Simulation summary

Task: estimate the r2SCAN meta-GGA result for LaZr3Si4 (Pm).
Answer: ΔEf -0.80 eV/atom

Task: estimate the r²SCAN+D3(BJ) result for MgCdBeS3 (P3m1) (remark: doubtful: it includes the strain energy of another functional's geometry).
Answer: ΔEf -1.16 eV/atom

Q: What does r2SCAN meta-GGA give for ordered Cs0.5Na0.5H (I-42d)?
A: The ΔEf is -0.23 eV/atom.

Q: What does r2SCAN meta-GGA give for CuB3Se5 (P1)?
A: The ΔEf is -0.14 eV/atom.

Task: estimate the r2SCAN meta-GGA result for SrRh2P2 (I4/mmm) (remark: doubtful: it includes the strain energy of another functional's geometry).
Answer: ΔEf -1.04 eV/atom

Task: estimate the vdW-DF3-opt2 result for Bi(IO3)2Cl (C2).
Answer: ΔEf -0.70 eV/atom

Q: What does r2SCAN meta-GGA give for SrMg2Hf3N6 (C2/m)?
A: The ΔEf is -1.55 eV/atom.

Task: estimate the r²SCAN+rVV10 result for NaBe2F5 (C2).
Answer: ΔEf -3.38 eV/atom